DFT results

Q: What does r2SCAN+rVV10 shifted to the HSE06 gap give for ordered Sr0.5Ca0.5S in P4/mmm, no. 123?
A: The long-wavelength refractive index is 2.11, the high-frequency relative permittivity is 4.44, the optical constant n at 589 nm is 2.19, the long-wavelength birefringence is 0.001, the double refraction for 589 nm light is 0.001 and the Abbe number V_d is 19.